We ran r2SCAN+rVV10 on GeAsTe3 (P2_1/m) and found that its conventional cell volume is 287.4 Å³, its number of formula units Z is 2 and its volume per atom is 28.74 Å³.
We ran HSE06 hybrid DFT on LaYGaGe (Amm2) and found that its conventional cell volume is 203.8 Å³ and its number of atoms in the cell is 8.